hafnium titanium gallium carbide HfTiGaC (P-3m1, No. 164)
functional: DFT-PBEsol
heat of formation: -0.79 eV per atom

barium calcium manganese sulfide BaCaMnS3 (Cmcm, No. 63)
functional: r2SCAN+rVV10
heat of formation: -2.00 eV per atom

CoCu (C2)
functional: SevenNet-0 (machine-learned potential)
heat of formation: 0.14 eV per atom

C42H24N16O2 (P-1, No. 2)
functional: optB86b-vdW
remark: doubtful: it includes the strain energy of another functional's geometry
heat of formation: 0.08 eV per atom

intermetallic Hf2FeAg (P4/mmm, No. 123)
functional: DFT (r2SCAN)
heat of formation: -0.06 eV per atom

WRu2Cu (Pmmm)
functional: DFT (r2SCAN)
heat of formation: 0.07 eV per atom

Nb2Ru3Zn2 (C2/m)
functional: DFT (r2SCAN)
heat of formation: -0.24 eV per atom

mercury arsenide HgAs (R-3m, No. 166)
functional: r2SCAN+rVV10
heat of formation: 0.04 eV per atom

ordered Ba0.25Ca0.75Se (P4/mmm, No. 123)
functional: r2SCAN+rVV10
heat of formation: -2.27 eV per atom

YSi3 (I4/mmm)
functional: optB88-vdW
remark: doubtful: it includes the strain energy of another functional's geometry
heat of formation: -0.26 eV per atom

Mn5Fe2Pt7 (P4/mmm)
functional: hybrid DFT (HSE06)
remark: not the ground state
heat of formation: -0.68 eV per atom

potassium cadmium rhodium fluoride KCd2RhF8 (P2/m, No. 10)
functional: DFT (r2SCAN)
heat of formation: -2.32 eV per atom

strontium yttrium hafnium arsenide Sr2YHfAs4 (P2/m, No. 10)
functional: r2SCAN+rVV10
heat of formation: -1.39 eV per atom

HgPb2SeTe2 (P1, No. 1)
functional: DFT (r2SCAN)
heat of formation: -0.40 eV per atom

MnAgIO6 (P312, No. 149)
functional: DFT (r2SCAN)
heat of formation: -0.84 eV per atom

bismuth thiophosphate (Ibca, No. 73)
functional: MS2
heat of formation: -0.35 eV per atom